DFT results

Within DFT-HSE06, the (11-1) surface of Sn2Nb2O7 [C2/m] (ending in 2 O over SnNb, from the bulk band edges) is found to have an E_vac − E_VBM of 7.24 eV.
a La3 O12 Sb5(100) slab [No. 217] was studied in DFT-r2SCAN, where its E_vac − E_VBM equals 4.48 eV.
Within r2SCAN+U, a (001)-oriented surface of FeF3 (iron fluoride) [No. 11] is found to have an E_vac − E_VBM of 9.56 eV.
Within r2SCAN+rVV10, an antifluorite K2PtCl6(111) slab (KCl3 termination above Pt, from the bulk band edges) is found to have an E_vac − E_VBM of 6.98 eV.
a Cl2 F2 Rb2 Sn1(010) slab [No. 62] was studied in r2SCAN+rVV10, where its E_vac − E_VBM equals 5.70 eV.
Within DFT-HSE06, the (010) surface of ZnP4O11 [P-1] (ending in O over O, 2 O, P, PO, P and O, from the bulk band edges) is found to have an E_vac − E_VBM of 9.99 eV.
The (110) surface of Y3MoO7 [C2221] (ending in half a plane of O over 3 O, Y2Mo2, 3 O, 2 O and 2 O, from the bulk band edges) was studied in r2SCAN+U, where its E_vac − E_VBM equals 5.38 eV.
Within HSE12, a 2D form of Br1 O1 Sc1 is found to have an E_vac − E_VBM of 8.33 eV.
Within DFT-HSE06, a (11-20)-oriented surface of AgCl (silver chloride) [No. 160] (8.4-Å-thick slab) is found to have an E_vac − E_VBM of 7.43 eV. In experiments on AgCl (Fm-3m), the surface ionisation energy is 6 eV (photoemission threshold).
an O2 Sb1(011) slab [No. 52] (0.5 O (out of 2 O) termination above half a layer of Sb, 1.5 O (out of 2 O) and Sb, from the bulk band edges) was studied in DFT-r2SCAN, where its E_vac − E_VBM equals 7.87 eV.
Within DFT-HSE06, an O12 P4 Sn1(001) slab [No. 60] (O (out of 3 O) termination above O, O, half a layer of P, P, O, 2 O (out of 3 O) and Sn, from the bulk band edges) is found to have an E_vac − E_VBM of 12.43 eV.
The (11-20) surface of Cd2ZnSe3 [P3m1] (10.5 Å film) was studied in HISS, where its E_vac − E_VBM equals 6.55 eV.
an Ag1 As1 Se2(10-14) slab [No. 166] (Ag1 As1 Se2 termination above Ag1 As1 Se2, from the bulk band edges) was studied in DFT-HSE06, where its E_vac − E_VBM equals 4.53 eV.
Within r2SCAN+U, an inverse trirutile Cr2WO6(001) slab (CrO2 termination above WO2, from the bulk band edges) is found to have an E_vac − E_VBM of 4.63 eV.
a calcite-type AlBO3(10-14) slab [No. 167] was studied in DFT-r2SCAN, where its E_vac − E_VBM equals 7.83 eV.
Within r2SCAN+rVV10, a (100)-oriented surface of RbCaBr3 (rubidium calcium bromide) [No. 62] (2 Br termination above Rb, from the bulk band edges) is found to have an E_vac − E_VBM of 7.66 eV.
The (01-15) surface of BaSr2V2O8 [R-3m] (ending in 3 O over O, from the bulk band edges) was studied in DFT-r2SCAN, where its E_vac − E_VBM equals 6.90 eV.
an Al2 Be1 In1 N5 Si1(010) slab [No. 9] was studied in DFT-r2SCAN, where its E_vac − E_VBM equals 5.26 eV.
an Au1 La1 O1 Se1(111) slab [No. 67] (half a layer of Au termination above La, from the bulk band edges) was studied in DFT-r2SCAN, where its E_vac − E_VBM equals 3.38 eV.
A (11-20)-oriented surface of SrSnS3 (strontium tin sulfide) [No. 148] (10.2-Å-thick slab) was studied in MS0, where its E_vac − E_VBM equals 6.05 eV.
The (11-20) surface of InGaP2 [R-3m] (9.9 Å film) was studied in DFT-HSE06, where its E_vac − E_VBM equals 5.14 eV.
Within DFT-HSE06, a (100)-oriented surface of Ag2ZnZr2F14 (silver zinc zirconium fluoride) [No. 12] (AgF3 termination above Zr, from the bulk band edges) is found to have an E_vac − E_VBM of 9.39 eV.
Within DFT-HSE06, a (110)-oriented surface of Sr2Ru3O8 (strontium ruthenium oxide) [No. 12] (16.2-Å-thick slab) is found to have an E_vac − E_VBM of 4.64 eV.
a La2 O5 Si1(001) slab [No. 15] (La termination above O, from the bulk band edges) was studied in DFT-r2SCAN, where its E_vac − E_VBM equals 5.07 eV.
The (101) surface of In2SbP [I-42d] (ending in half a plane of Sb over In, from the bulk band edges) was studied in r2SCAN+rVV10, where its E_vac − E_VBM equals 4.66 eV.
A (031)-oriented surface of AuV2S4 (gold vanadium sulfide) [No. 44] (V termination above S and Au, from the bulk band edges) was studied in DFT-r2SCAN, where its E_vac − E_VBM equals 5.36 eV.
Within DFT-r2SCAN, the (110) surface of Cs2Cu2ThS4 [Pbam] is found to have an E_vac − E_VBM of 3.51 eV.
The (001) surface of Sn5Se4 [P21/c] (ending in Sn over Se, from the bulk band edges) was studied in r2SCAN+rVV10, where its E_vac − E_VBM equals 4.84 eV.
Within DFT-HSE06, a (211)-oriented surface of Ba4MnSn3O12 (barium manganese tin oxide) [No. 229] (half a layer of O termination above Ba2Sn2O2, from the bulk band edges) is found to have an E_vac − E_VBM of 7.04 eV.
a C3 Cr2 N6(10-11) slab [No. 167] (N termination above CN, from the bulk band edges) was studied in DFT-r2SCAN, where its E_vac − E_VBM equals 6.51 eV.
a Ca6 Li2 Mg3 S12 Zr1(132) slab [No. 12] was studied in r2SCAN+rVV10, where its E_vac − E_VBM equals 5.37 eV.
A Pb dopant on an Al site in a sheet of AlCl3 (aluminum chloride) (sublattice concentration 1/8) was studied in r2SCAN+rVV10, where its E_vac − E_VBM equals 6.95 eV.